crystal & space group & system & method & remark & result & measured \\
\hline
RbAgZnTe$_2$ & #67 & - & hybrid DFT (HSE06) & - & calculated band gap E$_g$ 2.39 eV & - \\
BaSi4O9 & P-6c2 & P on Si's site, site 6k at 0.45 0.03 0.25 & r2SCAN with HSE06 band edges & - & transition level (-/+) above E$_v$ 4.82 eV; transition level (-/+) below E$_c$ 1.36 eV & - \\
PdO$_2$ & #186 & - & r2SCAN+rVV10 & - & centroid of the Pd-projected phonon DOS 267 cm-1; centroid of the O-projected phonon DOS 503 cm-1 & - \\
monoclinic Al$_2$O$_3$(100)/B$_6$O(10-11) & - & - & r2SCAN+rVV10 with HSE06 band edges & - & VBM of Al$_2$O$_3$ relative to B$_6$O -3.20 eV; CBM of Al$_2$O$_3$ relative to B$_6$O 0.632 eV & - \\
Zr$_5$Ge$_3$(10-10)/InGaSb$_2$(100) [zincblende (110)] stack & - & - & r2SCAN+rVV10 & this method failed a lab check: work of separation & work of separation W$_{sep}$ 2.22 J m⁻² & - \\
ZnTe & Pmmn & - & GLLB-SC & - & calculated lowest direct bandgap 1.958 eV & ZnTe (F-43m): band gap 2.26 eV (bulk) \\
(100) olivine-type Mg$_2$GeS$_4$ surface & - & - & DFT (r2SCAN) & - & surface ionization potential (IP) 6.84 eV & - \\
YPdRuO$_5$ & #10 & - & DFT (r2SCAN) & - & highest magnetic moment on any atom 1.01 Bohr magnetons; magnetization 0.00 T; energy advantage of parallel spin alignment over the best alternative arrangement -36 meV per magnetic atom & - \\